Computed values

CsRb2TlBr4 (P2/m)
functional: r2SCAN + spin-orbit coupling
electronic band gap at the r2SCAN+SOC level: 3.91 eV